DFT results

## cubic Co3NiPt4 (space group Im-3m)
PBE results
unit-cell volume (Z = 2): 219.0 Å³

## trigonal ScZrCSe (space group P-3m1)
r2SCAN results
unit-cell volume: 131.6 Å³
number of formula units Z: 2

## scheelite-type calcium molybdate (space group I41/a)
r2SCAN results
unit-cell volume: 310.8 Å³
number of formula units Z: 4
volume per atom: 12.95 Å³

## hexagonal Mg4IrCuIn2 (space group P-6m2)
HSE12s results
unit-cell volume: 155.9 Å³
number of formula units Z: 1